AgHg2GaTe4 (I-42m) | G0W0 from HSE06 with spin-orbit coupling | signed inversion gap at the G0W0 level (negative when bands are inverted): 0.49 eV | energy margin of the class assignment at the G0W0 level: 0.49 eV
Co2Si-type dinickel germanide | G0W0 from HSE06 with spin-orbit coupling | signed inversion gap at the G0W0 level (negative when bands are inverted): -1.64 eV | energy margin of the class assignment at the G0W0 level: 0.85 eV
PtSe (P42/mmc) | G0W0 from HSE06 with spin-orbit coupling | signed inversion gap at the G0W0 level (negative when bands are inverted): 1.32 eV | energy margin of the class assignment at the G0W0 level: 1.32 eV